Na₅InO₄ (Pmmn, #59); MACE-MPA-0+D3(BJ) (machine-learned potential); unit-cell volume: 307.0 Å³; number of formula units Z: 2
Zr₃In (Pm3̄n, #223); r²SCAN; unit-cell volume (Z = 2): 179.8 Å³; volume per atom: 22.48 Å³